Task: estimate the vdW-DF-C09 result for CdI2-type silicon disulfide.
Answer: unit cell volume 53.42 Å³, number of formula units Z 1 and volume per atom 17.81 Å³

Task: estimate the SevenNet-l3i5 (machine-learned potential) result for Si2GeO6 (space group C222, orthorhombic).
Answer: conventional cell volume (Z = 2) 267.8 Å³ and volume per atom 14.88 Å³

Q: What does PBEsol+U give for cubic sodium tantalum oxide?
A: The conventional cell volume is 61.55 Å³ and the number of atoms in the cell is 5.

Q: What does PET-MAD-S 1.6 (machine-learned potential) give for PdAuCuIn (space group F222)?
A: The unit-cell volume is 256.2 Å³, the number of atoms in the cell is 16 and the volume per atom is 16.01 Å³.

Task: estimate the PET-OMAD-S+D3(BJ) (machine-learned potential) result for osmium disulfide (space group Pnnm, orthorhombic).
Answer: cell volume V (Z = 2) 89.17 Å³

Task: estimate the rev-vdW-DF2 result for SnBiSbTe4 (space group P21/m, monoclinic).
Answer: cell volume V (Z = 2) 467.8 Å³

Task: estimate the DFT-PBEsol result for LaAlFe2O6 (space group R32, rhombohedral).
Answer: unit-cell volume (hexagonal axes) 312.7 Å³ and number of formula units Z 3

Q: What does DFT (r2SCAN) give for Y2MoN3 (space group Pmc21, orthorhombic)?
A: The unit cell volume (24 atoms) is 307.4 Å³.